Computed values

CdBe4Te5 in I-4, #82 (gap: HSE06, wavelength: 589, thickness: 500) was studied in r2SCAN with independent particles and HSE06's gap, at long wavelengths, where its independent-particle refractive index in the long-wavelength limit equals 2.652 and its zero-frequency birefringence at the independent-particle level equals 0.013.